rhombohedral Cd2O6SrTe (No. 148) by MACE-MPA-0+D3(BJ) (machine-learned potential) => lowest optical-branch frequency at the BZ center (negative for an imaginary mode) 83.57 cm-1
orthorhombic Al5Cu4Sr2 (No. 69) by r2SCAN => bulk modulus B 66 GPa